HSE06 gives TiNbCo4Al2 [Pmm2] a mean density of states in a window of roughly ±0.2 eV centred on EF of 0.452 states/eV per atom. r2SCAN+rVV10 gives LiLaTe [P-6m2] a density of states at the Fermi level of 0.090 per eV per atom. r2SCAN+rVV10 predicts that C22H22CoN4O6 [P-1] has a 2p orbital population per N atom (occupied states) of 3.3, an occupied N 2p band center relative to the valence band maximum of -4.83 eV, a 1s orbital population per H atom (occupied states) of 0.6, an occupied H 1s band center relative to the valence band maximum of -6.66 eV, a 3d orbital population per Co atom (occupied states) of 7.2 and an occupied Co 3d band center relative to the valence band maximum of -1.81 eV. revTPSS gives LuB2C2 [P4/mbm] (remark: doubtful: it includes the strain energy of another functional's geometry) an enthalpy of formation of -0.54 eV/atom. r2SCAN gives RbGa3(SeO3)2F6 [P6_3mc] a main component Vzz of the EFG tensor at Rb of 0.60 ×10²¹ V/m², an asymmetry parameter η of the Rb EFG tensor of 0.00, a Rb quadrupolar coupling magnitude of 1.94 MHz, a Rb NQR frequency ν_NQR (highest line) of 0.969 MHz, a main component Vzz of the EFG tensor at Ga of -7.68 ×10²¹ V/m² and an asymmetry parameter η of the Ga EFG tensor of 0.03. HSE06+SOC predicts that holes in LaRhTeO6 [P-31c] (remark: The holes are so heavy that they may hop rather than move in bands, which the calculation assumes) has a Seebeck coefficient S at T = 300 K and doping concentration 1e+18 cm⁻³ of 819 μV K⁻¹, a Seebeck coefficient S at T = 300 K and doping concentration 1e+19 cm⁻³ of 621 μV K⁻¹, a Seebeck coefficient S at T = 300 K and doping concentration 1e+20 cm⁻³ of 423 μV K⁻¹ and a Seebeck coefficient S at T = 300 K and doping concentration 1e+21 cm⁻³ of 224 μV K⁻¹. HSE06 gives a (0001)-oriented RhCo3 surface [P6_3/mmc] (t_film = 4.1 Å) (remark: doubtful: the cells may be in different spin or electronic states, so their differences needn't come from the stated change) a work function φ of 4.47 eV. r2SCAN predicts that Sr3PdAu3 [C2/m] has a density of states at the Fermi level of 0.37 per eV per atom.